Calculated properties

Ti2ZrCaO7 in P-1, No. 2 was studied in PBEsol-1/2, where its E_g^dir − E_g (PBEsol-1/2) equals 0.05 eV.